{"formula": "tetragonal Ti3Ni4Ga", "sg": "P4/mmm, #123", "xc": "r²SCAN", "plasma frequency [eV]": 3.95, "rms Fermi velocity [×10⁵ m/s]": 2.83, "resistivity times mean free path [×10⁻¹⁶ Ω m²]": 9.42, "lowest plasma frequency [eV]": 3.65, "highest plasma frequency [eV]": 4.50, "resistivity times mean free path along best axis [×10⁻¹⁶ Ω m²]": 7.39}
{"formula": "monoclinic Y2Ru2Si2C", "sg": "C2/m, #12", "xc": "r²SCAN", "plasma frequency [eV]": 2.81, "rms Fermi velocity [×10⁵ m/s]": 3.54, "resistivity times mean free path [×10⁻¹⁶ Ω m²]": 24.7, "lowest plasma frequency [eV]": 2.52, "highest plasma frequency [eV]": 3.18, "resistivity times mean free path along best axis [×10⁻¹⁶ Ω m²]": 20.1}
{"formula": "AgAuZn3", "sg": "Cmcm", "xc": "r²SCAN", "plasma frequency [eV]": 6.08, "rms Fermi velocity [×10⁵ m/s]": 9.52, "resistivity times mean free path [×10⁻¹⁶ Ω m²]": 13.4, "lowest plasma frequency [eV]": 5.40, "highest plasma frequency [eV]": 6.51, "resistivity times mean free path along best axis [×10⁻¹⁶ Ω m²]": 12.3}
{"formula": "orthorhombic Mg5In", "sg": "Cmmm, #65", "xc": "r²SCAN", "plasma frequency [eV]": 7.34, "rms Fermi velocity [×10⁵ m/s]": 11.1, "resistivity times mean free path [×10⁻¹⁶ Ω m²]": 10.5, "lowest plasma frequency [eV]": 7.22, "highest plasma frequency [eV]": 7.42, "resistivity times mean free path along best axis [×10⁻¹⁶ Ω m²]": 10.3}